First-principles data

With DFT (r2SCAN), we obtain for the calcium aluminum germanide Ca₃Al₂Ge₂ (space group Immm, no. 71) an aluminum electric field gradient (V_zz) of -1.38 ×10²¹ V/m², an Al quadrupolar asymmetry parameter η_Q of 0.58, an Al quadrupolar coupling constant C_Q (absolute value) of 4.88 MHz, a highest NQR transition frequency for Al of 1.38 MHz, a germanium electric field gradient (V_zz) of 1.15 ×10²¹ V/m² and a Ge quadrupolar asymmetry parameter η_Q of 0.22.
Calculations on La₄PdIn intermetallic (space group C2/c, no. 15) with DFT (r2SCAN) yield a palladium electric field gradient (V_zz) of 16.5 ×10²¹ V/m², a Pd quadrupolar asymmetry parameter η_Q of 0.27, a Pd quadrupolar coupling constant C_Q (absolute value) of 264 MHz, a highest NQR transition frequency for Pd of 78.1 MHz, an indium electric field gradient (V_zz) of -5.57 ×10²¹ V/m² and an In quadrupolar asymmetry parameter η_Q of 0.72.